formula; symmetry; theory; total spin moment [μB per formula unit]
ZrAsTe; P4/nmm; r²SCAN+rVV10; 0.00